lead palladium oxide (PbPdO2) (space group Imma, #74), electron transport | r²SCAN + SOC (remark: The undoped crystal's own electrons and holes change the coefficient by 10 μV/K or more up to 10²⁰ per cm³ at 300 K, up to 10²⁰ at 600 K and up to 10²⁰ at 900 K, and the second set's often at heavier doping and lower temperature too. Those values, of which some even have their sign reversed, hang on the overlap, and on giving electrons and holes the same relaxation time. r2SCAN can close a real gap. HSE06 gives these bands a gap of 0.94 eV) | Seebeck coefficient at 600 K (doping 1e+18 per cm³) 18 μV/K | Seebeck coefficient at 600 K (doping 1e+19 per cm³) -1 μV/K | Seebeck coefficient at 600 K (doping 1e+20 per cm³) -140 μV/K | Seebeck coefficient at 600 K (doping 1e+21 per cm³) -109 μV/K
SrZn2Sb2 (space group P-3m1, #164), (0001) surface plane, Zn termination above Sb | r²SCAN+rVV10 | work function 4.59 eV
Zr6RuIr (space group I4/mmm, #139) | DFT-r2SCAN | interband ε2 (3 eV) 16 | interband ε2 (5 eV) 11
MgPdInSb3 (space group Imm2, #44) | r²SCAN+rVV10 | volume 28.5 Å³ per atom
LaInSnBi (space group Pmmm) | r²SCAN+rVV10 | states at the Fermi level per eV per atom of its element (Bi 6s) 0.049 | states at the Fermi level per eV per atom of its element (Bi 6p) 0.35
MgCdSeS (space group P3m1, #156) | r²SCAN+rVV10 | hole mass (in the ab plane) 0.70 m_e | hole mass (along c) 6.5 m_e
Li3DyY2S6 (space group C2/m, #12) | r²SCAN shifted to the HSE06 gap | refractive index at long wavelengths 2.31 | electronic permittivity 5.35 | refractive index at 589 nm 2.43 | birefringence at long wavelengths 0.089 | birefringence at 589 nm 0.108 | Abbe number 15
YMn12C6 (space group R-3m, #166) | DFT-r2SCAN | nearest neighbours (Mn–C) 2.03 Å | nearest neighbours (Y–C) 2.98 Å
Cs3RhF7 (space group P4/mbm, #127) | DFT-r2SCAN | energy above hull 0.0 meV/atom | cohesive energy 3.79 eV/atom | density 4.71 g/cm³
MgHfS2 (space group P63/mmc) | DFT-r2SCAN | electronic permittivity by r2SCAN 12.64
AgIr(SO4)2 (space group C2/m) | DFT-r2SCAN | energy above hull 0.0 meV/atom | cohesive energy 4.30 eV/atom | density 5.42 g/cm³ | formation energy with spin-orbit coupling -1.084 eV/atom
V6CrRh (space group Cmmm, #65) | DFT-r2SCAN | electrons per atom (filled shells, V 3d) 4.0 | band centre from the Fermi level (filled shells, V 3d) -1.56 eV | electrons per atom (filled shells, Cr 3d) 5.3 | band centre from the Fermi level (filled shells, Cr 3d) -1.58 eV | electrons per atom (filled shells, Rh 4d) 8.2 | band centre from the Fermi level (filled shells, Rh 4d) -3.82 eV
cubic perovskite barium ruthenate, (310) surface plane | DFT-r2SCAN | surface energy 1.18 J/m²
zinc aluminum selenide (ZnAl2Se4) (space group P-42m, #111) | PET-OMat-S+D3(BJ) (machine-learned potential) | energy of formation -0.79 eV per atom
Na2ZnHf2Se6 (space group C2/m) | r²SCAN+rVV10 | quadrupole coupling size (Zn) 7.66 MHz | highest NQR line (Zn) 2.29 MHz | field gradient Vzz (Hf) -2.55 ×10²¹ V/m² | field gradient's asymmetry (Hf) 0.33 | quadrupole coupling size (Hf) 208 MHz | highest NQR line (Hf) 44.0 MHz
tetragonal Ruddlesden-Popper Sr3Hf2O7 (space group I4/mmm) | DFT-r2SCAN | shear modulus 86.4 GPa | Young's modulus 216 GPa | Poisson ratio 0.25 | density 6.89 g/cm³ | hydrostatic bulk modulus 146 GPa | universal anisotropy index 0.28